Calculated properties

Hf₂ZrGeO₈ (Cmmm, #65) was studied in PBEsol, where its cell volume V (24 atoms) equals 280.7 Å³ and its volume per atom equals 11.69 Å³.
CaMn₃O₆ (C2/c, #15) was studied in r2SCAN+U, where its unit-cell volume equals 438.4 Å³ and its number of formula units Z equals 4.